| crystal | symmetry | case | method | remark | result |
|---|---|---|---|---|---|
| RbCd(CO3)F | P-6c2 | holes | r²SCAN+SOC | The holes are so heavy that they may hop rather than move in bands, which the calculation assumes | peak relaxation-time-normalized power factor at 300 K 23 ×10¹⁰ W/(m K² s); peak relaxation-time-normalized power factor at 600 K 24 ×10¹⁰ W/(m K² s); peak relaxation-time-normalized power factor at 900 K 22 ×10¹⁰ W/(m K² s) |
| CdSb2 | I4122, tetragonal | electron carriers | HSE06+SOC | - | peak relaxation-time-normalized power factor at 300 K 2.8 ×10¹⁰ W/(m K² s); peak relaxation-time-normalized power factor at 600 K 9.6 ×10¹⁰ W/(m K² s); peak relaxation-time-normalized power factor at 900 K 19 ×10¹⁰ W/(m K² s) |
| Cd2Sn2SbAs3 | C2, monoclinic | electron carriers | HSE06+SOC | - | highest power factor normalised by the relaxation time at 600 K with a Seebeck coefficient of magnitude no less than 100 microvolts per K 1.4 ×10¹⁰ W/(m K² s); highest power factor normalised by the relaxation time at 900 K with a Seebeck coefficient of magnitude no less than 100 microvolts per K 3.1 ×10¹⁰ W/(m K² s) |
| LaCuW2O8 | P-1 | holes | r²SCAN+SOC | The undoped crystal's own electrons and holes change the coefficient by 10 μV/K or more up to 10¹⁸ per cm³ at 900 K, and the second set's often at heavier doping and lower temperature too. Those values hang on the gap, and on giving electrons and holes the same relaxation time. r2SCAN usually makes a gap too narrow. HSE06 gives these bands a gap of 2.64 eV | peak relaxation-time-normalized power factor at 300 K 7.2 ×10¹⁰ W/(m K² s); peak relaxation-time-normalized power factor at 600 K 7.9 ×10¹⁰ W/(m K² s); peak relaxation-time-normalized power factor at 900 K 7.1 ×10¹⁰ W/(m K² s) |
| Zr3Sn2S8 | C2/m, monoclinic | hole-type charge carriers | HSE06+SOC | - | peak relaxation-time-normalized power factor at 300 K 7.9 ×10¹⁰ W/(m K² s); peak relaxation-time-normalized power factor at 600 K 22 ×10¹⁰ W/(m K² s); peak relaxation-time-normalized power factor at 900 K 35 ×10¹⁰ W/(m K² s) |
| BaMg(SeO4)2 | R-3, rhombohedral | electron carriers | r²SCAN+SOC | - | peak relaxation-time-normalized power factor at 300 K 3.0 ×10¹⁰ W/(m K² s); peak relaxation-time-normalized power factor at 600 K 8.2 ×10¹⁰ W/(m K² s); peak relaxation-time-normalized power factor at 900 K 14 ×10¹⁰ W/(m K² s) |
| Tl3SbS3 | R3m, rhombohedral | electron carriers | HSE06+SOC | - | peak relaxation-time-normalized power factor at 300 K 8.8 ×10¹⁰ W/(m K² s); peak relaxation-time-normalized power factor at 600 K 25 ×10¹⁰ W/(m K² s); peak relaxation-time-normalized power factor at 900 K 41 ×10¹⁰ W/(m K² s) |
| YOF | Pnma | electrons | r²SCAN+SOC | - | highest power factor normalised by the relaxation time at 300 K with a Seebeck coefficient of magnitude no less than 100 microvolts per K 3.4 ×10¹⁰ W/(m K² s) |
| Ca3Te2Se | Immm, orthorhombic | hole-type charge carriers | r²SCAN+SOC | - | highest power factor normalised by the relaxation time at 300 K with a Seebeck coefficient of magnitude no less than 100 microvolts per K 3.1 ×10¹⁰ W/(m K² s) |
| SrBiO2I | Cmcm, orthorhombic | hole-type charge carriers | HSE06+SOC | - | peak relaxation-time-normalized power factor at 300 K 21 ×10¹⁰ W/(m K² s); peak relaxation-time-normalized power factor at 600 K 33 ×10¹⁰ W/(m K² s); peak relaxation-time-normalized power factor at 900 K 40 ×10¹⁰ W/(m K² s) |
| fresnoite (Ba2TiSi2O8) | - | electron carriers | r²SCAN+SOC | - | peak relaxation-time-normalized power factor at 300 K 7.7 ×10¹⁰ W/(m K² s); peak relaxation-time-normalized power factor at 600 K 7.4 ×10¹⁰ W/(m K² s); peak relaxation-time-normalized power factor at 900 K 5.8 ×10¹⁰ W/(m K² s) |
| AgH3C5O3S | P-1, triclinic | electron carriers | HSE06+SOC | The electrons are so heavy that they may hop rather than move in bands, which the calculation assumes | peak relaxation-time-normalized power factor at 300 K 4.4 ×10¹⁰ W/(m K² s); peak relaxation-time-normalized power factor at 600 K 3.6 ×10¹⁰ W/(m K² s); peak relaxation-time-normalized power factor at 900 K 2.7 ×10¹⁰ W/(m K² s) |
| Ca2Ga2SiO6(OH)2 | I-42m, tetragonal | electron carriers | HSE06+SOC | - | peak relaxation-time-normalized power factor at 300 K 2.8 ×10¹⁰ W/(m K² s); peak relaxation-time-normalized power factor at 600 K 7.7 ×10¹⁰ W/(m K² s); peak relaxation-time-normalized power factor at 900 K 14 ×10¹⁰ W/(m K² s) |
| Bi3AsS6 | Cmc21 | electrons | r²SCAN+SOC | The undoped crystal's own electrons and holes change the coefficient by 10 μV/K or more up to 10¹⁸ per cm³ at 900 K, and the second set's often at heavier doping and lower temperature too. Those values hang on the gap, and on giving electrons and holes the same relaxation time. r2SCAN usually makes a gap too narrow. HSE06 gives these bands a gap of 1.38 eV | peak relaxation-time-normalized power factor at 300 K 13 ×10¹⁰ W/(m K² s); peak relaxation-time-normalized power factor at 600 K 17 ×10¹⁰ W/(m K² s); peak relaxation-time-normalized power factor at 900 K 18 ×10¹⁰ W/(m K² s) |
| InPO4 | Pnma | electrons | HSE06+SOC | - | peak relaxation-time-normalized power factor at 600 K 7.4 ×10¹⁰ W/(m K² s); peak relaxation-time-normalized power factor at 900 K 13 ×10¹⁰ W/(m K² s) |
| InGaTeO6 | P-31c, trigonal | electron carriers | r²SCAN+SOC | - | peak relaxation-time-normalized power factor at 300 K 2.1 ×10¹⁰ W/(m K² s); peak relaxation-time-normalized power factor at 600 K 5.7 ×10¹⁰ W/(m K² s); peak relaxation-time-normalized power factor at 900 K 10 ×10¹⁰ W/(m K² s) |